Task: estimate the r²SCAN result for rhombohedral O1 S1 Th1 (R-3m, #166).
Answer: crystal density 6.89 g cm⁻³ and decomposition energy ΔE_d (compound minus competing phases) 218 meV atom⁻¹
Experimentally, O1 S1 Th1 (tetragonal, P4/nmm) has a density of 8.78 g/cm³.

Task: estimate the r²SCAN+rVV10 result for orthorhombic Ag2 B1 K1 S3 (Pmmn, #59).
Answer: crystal density 4.07 g cm⁻³, decomposition energy ΔE_d (compound minus competing phases) 33 meV atom⁻¹ and E_coh 3.85 eV atom⁻¹

Q: What does r²SCAN give for cubic Li3 Mg1 Sn4 (Im-3m, #229)?
A: The crystal density is 5.07 g cm⁻³, the decomposition energy ΔE_d (compound minus competing phases) is 60 meV atom⁻¹, the E_coh is 2.65 eV atom⁻¹ and the density of states at the Fermi energy is 0.30 per eV per atom.

Q: What does r²SCAN give for cubic Co7 Ge1 (Im-3m, #229)?
A: The crystal density is 8.92 g cm⁻³, the E_coh is 4.63 eV atom⁻¹ and the density of states at the Fermi energy is 0.78 per eV per atom.

Q: What does LDA (VWN) give for trigonal Ga1 In1 N2 (P3m1, #156) (+2.4% biaxial strain in the (0001) plane)?
A: The electron band mass is 0.05 m0.

Q: What does r²SCAN give for monoclinic Ag7 Cl11 Hg2 (C2/m, #12)?
A: The net magnetic moment μ is 0.00 μB/atom.

Task: estimate the VASP (PBEsol with hybrid band edges) result for SnSe, doped with 10^15.4 cm⁻³ Na, grown at 700 °C with anion share 0.9 (remark: in holes, at the solubility limit).
Answer: log10 of the maximum achievable doping in cm⁻³ 20.40

Q: What does r²SCAN give for HgCdO2 (C2/m)?
A: The crystal density is 8.83 g cm⁻³, the decomposition energy ΔE_d (compound minus competing phases) is -17 meV atom⁻¹ and the E_coh is 2.66 eV atom⁻¹.

Task: estimate the r²SCAN result for LiNiH3 (Cmmm).
Answer: crystal density 3.13 g cm⁻³, decomposition energy ΔE_d (compound minus competing phases) 261 meV atom⁻¹, E_coh 2.67 eV atom⁻¹ and density of states at the Fermi energy 0.18 per eV per atom

Task: estimate the DFT-LDA result for alpha-LaC2.
Answer: density of states within about 0.2 eV of the Fermi energy 0.330 states/eV per atom and avg. Fermi velocity v_F 7.487 10⁵ m/s

Q: What does r²SCAN give for rhombohedral As2 Sn1 Te4 (R-3m, #166)?
A: The net magnetic moment μ is 0.00 μB/atom.

Q: What does r²SCAN+U give for hexagonal O1 V1 (P-6m2, #187)?
A: The heat of formation is -2.09 eV atom⁻¹.
When O1 V1 (face-centred cubic, Fm-3m) is measured, the formation enthalpy is -431.8 kJ/mol (298 K).

Task: estimate the r²SCAN+rVV10 result for triclinic UO(OH)Cl·H2O (P1, #1).
Answer: calculated minimum direct band gap 0.82 eV

Q: What does GGA-PBEsol give for TiTa2NbGe4 (I-4m2)?
A: The density of states within about 0.2 eV of the Fermi energy is 0.661 states/eV per atom, the G_Hill is 60.05 GPa, the polycrystalline Young's modulus (Hill) is 159.2 GPa, the elastic constant C11 is 370.0 GPa, the elastic constant C12 is 44.34 GPa and the elastic constant C13 is 43.30 GPa.

Task: estimate the GGA-PBEsol result for tetragonal P2 Ru2 Yb1 (I4/mmm, #139).
Answer: electrical resistivity at 300 K 10.6 μΩ cm

Task: estimate the r²SCAN result for Li2RhGe (Fm-3m).
Answer: heat of formation -0.26 eV atom⁻¹